Simulation summary

r2SCAN gives cubic BaRuIn3 (No. 221) an absorption of a small sphere in water (400 to 700 nm) of 11 μm²/μm³ and an absorption of a small sphere in water (700 to 1350 nm) of 3.6 μm²/μm³.
HSE06 predicts that trigonal Ba3Bi2MgO9 (No. 164) has a theoretical least direct gap of 0.78 eV, a theoretical band gap with spin-orbit coupling of 0.74 eV and a theoretical least direct gap with spin-orbit coupling of 0.76 eV.
r2SCAN+U predicts that rhombohedral CaVO2 (No. 166) has a theoretical Kane energy of the transition across the least direct gap of 0.08 eV, a theoretical height of the onset of absorption above the band gap of 0.10 eV, a birefringence at 589 nm of 0.138 and a refractive index at 589 nm of 2.36.
a fit to the RPA's screening (on r2SCAN's bands) predicts that cubic ordered Mg0.75Hg0.25Te (No. 215) has an inverse range of the screening of 1.09 Å⁻¹.
r2SCAN gives monoclinic YMgCu (No. 12) a mean Bader charge (Y) of 1.45 e and a mean Bader charge (Cu) of -2.27 e.
r2SCAN with HSE06 band edges gives amorphous HfO2 with a crystalline Ti overlayer, with 2 interfacial O atoms per nm² (remark: a learned potential made the glass; doubtful) a hole barrier of 4.40 eV.
DD-RSH-CAM gives an oxygen vacancy in spinel ZnSc2O4 (remark: further charges may be stable) a transition level above valence band (+2/+1) of 4.04 eV, a transition level below conduction band (+2/+1) of 2.37 eV, a transition level above valence band (+1/0) of 4.32 eV and a transition level below conduction band (+1/0) of 2.09 eV.
r2SCAN predicts that LiNbO3-type ZnSnO3 (R3c) (remark: signs depend on the cell's orientation) has a piezoelectric stress coefficient (e15) of -0.46 C/m², a piezoelectric stress coefficient (e22) of -0.06 C/m², a piezoelectric stress coefficient (e31) of -0.89 C/m² and a piezoelectric stress coefficient (e33) of -0.54 C/m².
HSE06 + spin-orbit coupling predicts that an AlSb/AlSb0.5As0.5 heterostructure, coherently strained to (001)-oriented GaSb has an electron barrier from the first layer into the second of -0.336 eV, a hole barrier from the first layer into the second of 0.200 eV, a theoretical first layer's gap of 1.456 eV and a theoretical second layer's gap of 1.320 eV.
r2SCAN+rVV10 with HSE06 band edges predicts that chromium incorporated on the mercury sublattice in β-mercury(II) sulfide (remark: further charges may be stable) has a transition level above valence band (+2/+1) of 0.25 eV and a transition level below conduction band (+2/+1) of 0.14 eV.
r2SCAN gives orthorhombic Ni6ZnP3 (No. 36) a mean Bader basin volume (Ni) of 10.8 Å³, a mean Bader basin volume (Zn) of 12.6 Å³ and a mean Bader basin volume (P) of 13.5 Å³.
vdW-DF3-opt2 gives tetragonal lead bromide fluoride (No. 129) a formation energy of -1.75 eV per atom.
r2SCAN+U predicts that monoclinic Ca2TiWO6 (No. 14) has a shear modulus of 87.0 GPa, a Young's modulus of 226 GPa, a Poisson ratio of 0.30, a density of 5.83 g/cm³, a hydrostatic bulk modulus of 187 GPa and a universal anisotropy index of 0.48.
r2SCAN+rVV10 predicts that tetragonal Rb2NbCl6 (No. 139) has a mean electron effective mass of 2.00 electron masses.
r2SCAN+rVV10 gives a Sn(100) coating on BaF2(110) (fluorite type) a spacing of 2.84 Å.
r2SCAN gives carbon incorporated on the boron sublattice in monoclinic Ca3IrNi6B2 (No. 12) (site fraction 1/6) a lattice constant a of 8.845 Å, a lattice constant b of 5.106 Å, a lattice constant c of 7.733 Å, a mean distance from the doped site to its 6 nearest neighbours of 1.953 Å and a change in volume per atom of -0.269 %.